* orthorhombic CaSnO<sub>3</sub>, O 1s XPS peak: HSE06 hybrid DFT binding energy with respect to the top of the valence band 526.19 eV
* delafossite AgRhO<sub>2</sub> (R-3m, No. 166), O 1s XPS peak: HSE06 hybrid DFT binding energy with respect to the top of the valence band 528.28 eV
* BaAgTeF (P4/nmm, No. 129), F 1s XPS peak: HSE06 hybrid DFT binding energy with respect to the top of the valence band 683.05 eV
* K<sub>2</sub>P<sub>3</sub> (Fddd, No. 70), K 2p3/2 XPS peak: HSE06 hybrid DFT binding energy with respect to the top of the valence band 292.29 eV
* LiBF<sub>4</sub>·H<sub>2</sub>O (Pnna, No. 52), B 1s XPS peak, reference: ZrB2, in space group 191: r2SCAN meta-GGA binding energy with respect to the top of the valence band 190.97 eV, core-electron binding energy shift (ΔCEBE) 3.07 eV, initial-state core-level shift -1.44 eV, screening contribution to the core-level shift 4.51 eV
* 2H-AgAlO<sub>2</sub>, O 1s XPS peak, reference: IrO2, in space group 136: r2SCAN meta-GGA binding energy with respect to the top of the valence band 529.26 eV, core-electron binding energy shift (ΔCEBE) -0.74 eV, initial-state core-level shift -2.51 eV, screening contribution to the core-level shift 1.77 eV
* ZnBe2Se3 (Cc), Zn 2p3/2 core level: HSE06 hybrid DFT binding energy with respect to the top of the valence band 1018.22 eV
* stannite-type Cu<sub>2</sub>HgGeS<sub>4</sub>, Hg 4f7/2 XPS peak: HSE06 hybrid DFT binding energy with respect to the top of the valence band 98.61 eV
* beta-TaON, O 1s XPS peak, reference: IrO2, in space group 136: r2SCAN meta-GGA binding energy with respect to the top of the valence band 528.65 eV, core-electron binding energy shift (ΔCEBE) -1.35 eV, initial-state core-level shift -2.47 eV, screening contribution to the core-level shift 1.11 eV
* chalcopyrite AgInTe<sub>2</sub>, Te 3d5/2 XPS peak: HSE06 hybrid DFT binding energy with respect to the top of the valence band 569.29 eV
* ordered inverse spinel Mg<sub>2</sub>SnO<sub>4</sub> (P4<sub>1</sub>22, No. 91), Sn 3d5/2 XPS peak: HSE06 hybrid DFT binding energy with respect to the top of the valence band 480.69 eV
* orthorhombic MgSiN<sub>2</sub> (Pna2<sub>1</sub>, No. 33), Mg 2p3/2 XPS peak: HSE06 hybrid DFT binding energy with respect to the top of the valence band 47.59 eV